Computed values

Crystal  Symmetry  System  Method  Remark  Result
YRh$_{3}$B$_{2}$ (yttrium rhodium boride)  #191  V$_{\mathrm{B}}$[0], B-rich  DFT-r2SCAN  -  energy of formation with atoms fixed at their unrelaxed positions 1.14 eV; change in total magnetic moment 0.0 Bohr magnetons
CuHg$_{2}$AlS$_{4}$ (copper mercury aluminum sulfide)  #82  V$_{\mathrm{Al}}$[0], Al-rich  DFT-r2SCAN  -  energy of formation with atoms fixed at their unrelaxed positions 5.50 eV
Sr2Cu2CoO2S2  I4/mmm  neutral S vacancy, S-rich  DFT-r2SCAN  -  energy of formation with atoms fixed at their unrelaxed positions 3.59 eV; change in total magnetic moment 0.0 Bohr magnetons
marcasite-type RuTe$_{2}$  -  V$_{\mathrm{Te}}$[0], Te-rich  DFT-r2SCAN  -  energy of formation with atoms fixed at their unrelaxed positions 3.95 eV; change in total magnetic moment 0.0 Bohr magnetons
Zr6Rh7Al16  Fm-3m  neutral Zr vacancy, Zr-rich  DFT-r2SCAN  -  energy of formation with atoms fixed at their unrelaxed positions 3.60 eV; change in total magnetic moment -1.9 Bohr magnetons
Heusler InMnPd$_{2}$  -  V$_{\mathrm{Pd}}$[0], Pd-rich  DFT-r2SCAN  -  energy of formation with atoms fixed at their unrelaxed positions 1.33 eV; change in total magnetic moment 0.1 Bohr magnetons
SnGe$_{7}$ (tin germanide)  #215  V$_{\mathrm{Ge}}$[0], site 4e at 0.26 0.26 0.26, Ge-rich  DFT-r2SCAN  -  energy of formation with atoms fixed at their unrelaxed positions 3.00 eV
epsilon-Fe2N-type W$_{2}$C  -  V$_{\mathrm{C}}$[0], site 2d at 1/3 2/3 0.5, C-rich  DFT-r2SCAN  -  energy of formation with atoms fixed at their unrelaxed positions 0.42 eV; change in total magnetic moment 0.0 Bohr magnetons
D019 Cd$_{3}$Mg  -  V$_{\mathrm{Mg}}$[0], Mg-rich  DFT-r2SCAN  -  energy of formation with atoms fixed at their unrelaxed positions 0.45 eV
Zr4C2BiP  P-6m2  neutral Bi vacancy, Bi-rich  DFT-r2SCAN  -  energy of formation with atoms fixed at their unrelaxed positions 1.17 eV
AgCo$_{2}$S$_{4}$ (silver cobalt sulfide)  #227  V$_{\mathrm{S}}$[0], S-rich  DFT-r2SCAN  -  energy of formation with atoms fixed at their unrelaxed positions 2.13 eV; change in total magnetic moment 0.0 Bohr magnetons
Sb8Se9S3  P-1  neutral S vacancy, site 2i at 0.4 0.38 0.05, S-rich  r2SCAN+rVV10  -  energy of formation with atoms fixed at their unrelaxed positions 1.95 eV; change in total magnetic moment 0.0 Bohr magnetons
TaNiGe (tantalum nickel germanide)  #62  V$_{\mathrm{Ta}}$[0], Ta-rich  DFT-r2SCAN  -  energy of formation with atoms fixed at their unrelaxed positions 2.45 eV; change in total magnetic moment 0.0 Bohr magnetons
BaIn$_{2}$P$_{4}$O$_{14}$  #15  V$_{\mathrm{O}}$[0], site 8f at 0.07 0.32 0.41, O-rich  DFT-r2SCAN  -  energy of formation with atoms fixed at their unrelaxed positions 4.89 eV; change in total magnetic moment 0.0 Bohr magnetons
PrNiIn$_{4}$ intermetallic  #63  V$_{\mathrm{Ni}}$[0], Ni-rich  DFT-r2SCAN  -  energy of formation with atoms fixed at their unrelaxed positions 0.81 eV; change in the non-4f part of the net moment 0.0 Bohr magnetons
monoclinic MnSb$_{2}$S$_{4}$  #12  V$_{\mathrm{Sb}}$[0], site 4i at 0.35 0 0.13, Sb-rich  r2SCAN+rVV10  -  energy of formation with atoms fixed at their unrelaxed positions 2.69 eV; change in total magnetic moment 1 Bohr magnetons
tongbaite (Cr$_{3}$C$_{2}$)  -  V$_{\mathrm{C}}$[0], site 4c at 0.1 0.25 0.29, C-rich  DFT-r2SCAN  -  energy of formation with atoms fixed at their unrelaxed positions 0.82 eV; change in total magnetic moment 3.9 Bohr magnetons
Zn4TeSe3  R3m  neutral Te vacancy, Te-rich  r2SCAN+rVV10  -  energy of formation with atoms fixed at their unrelaxed positions 4.05 eV; change in total magnetic moment 0.0 Bohr magnetons
ZrSiTe  #129  V$_{\mathrm{Te}}$[0], Te-rich  r2SCAN+rVV10  -  energy of formation with atoms fixed at their unrelaxed positions 3.26 eV
Ti4GeSi7  I212121  neutral Ge vacancy, Ge-rich  DFT-r2SCAN  -  energy of formation with atoms fixed at their unrelaxed positions 2.35 eV; change in total magnetic moment 0.0 Bohr magnetons
Ba2YAg5S6  C2/m  neutral Y vacancy, Y-rich  DFT-r2SCAN  -  energy of formation with atoms fixed at their unrelaxed positions 9.29 eV
Bi$_{2}$GeS$_{4}$  #166  V$_{\mathrm{S}}$[0], site 6c at 0 0 0.13, S-rich  r2SCAN+rVV10  -  energy of formation with atoms fixed at their unrelaxed positions 1.84 eV; change in total magnetic moment 0.0 Bohr magnetons
Zr$_{6}$Co$_{16}$Ge$_{7}$ (zirconium cobalt germanide)  #225  V$_{\mathrm{Co}}$[0], site 32f at 0.12 0.12 0.12, Co-rich  DFT-r2SCAN  -  energy of formation with atoms fixed at their unrelaxed positions 1.16 eV; change in total magnetic moment 1.4 Bohr magnetons
SmMoO4Cl  C2/m  neutral O vacancy, site 4i at 0.46 0 0.21, O-rich  DFT-r2SCAN  -  energy of formation with atoms fixed at their unrelaxed positions 5.57 eV; change in the non-4f part of the net moment 0.0 Bohr magnetons
Sr$_{8}$Cu$_{3}$In$_{4}$N$_{5}$ (strontium copper indium nitride)  #71  V$_{\mathrm{Sr}}$[0], site 8l at 0 0.35 0.21, Sr-rich  DFT-r2SCAN  -  energy of formation with atoms fixed at their unrelaxed positions 4.03 eV; change in total magnetic moment 0.0 Bohr magnetons
YSc$_{4}$Al$_{5}$ intermetallic  #123  V$_{\mathrm{Sc}}$[0], site 2g at 0 0 0.21, Sc-rich  DFT-r2SCAN  -  energy of formation with atoms fixed at their unrelaxed positions 1.87 eV; change in total magnetic moment 0.0 Bohr magnetons
CsPO$_{2}$F$_{2}$  #62  V$_{\mathrm{F}}$[0], site 4c at 0.48 0.25 0.95, F-rich  DFT-r2SCAN  -  energy of formation with atoms fixed at their unrelaxed positions 5.43 eV; change in total magnetic moment 1 Bohr magnetons
inverse perovskite InSc$_{3}$N  -  V$_{\mathrm{In}}$[0], In-rich  DFT-r2SCAN  -  energy of formation with atoms fixed at their unrelaxed positions 4.56 eV
Ba$_{6}$As$_{3}$P  #14  V$_{\mathrm{P}}$[0], P-rich  r2SCAN+rVV10  Another defect let the crystal relax to a form that is 10 meV per atom lower, so the crystal is unstable at 0 K  energy of formation with atoms fixed at their unrelaxed positions 3.25 eV